Computed values

- YbMg2Sb2 [P-3m1]: r2SCAN+rVV10 solar energy absorption of an opaque layer 67 %, visible transmittance T_vis at a film thickness of 10 nm 58 %, bandwidth of hyperbolic dispersion 0.00 eV, mean imaginary part of the interband dielectric function from 800 to 2500 nm 3.1
- LiI(100) [Fm-3m]/BaAgSb(10-10) [P6_3/mmc] stack: r2SCAN+rVV10 interface separation energy 0.323 J/m², shortest distance across the interface 2.83 Å, interface dipole potential step ΔV -0.300 eV
- Ca2PdAlO6 [P2_1/c]: r2SCAN C46 -5.7 GPa
- CaAm2(BO3)2 [C2/m]: HSE06 calculated smallest valence-to-conduction band separation at the same k-point 0.96 eV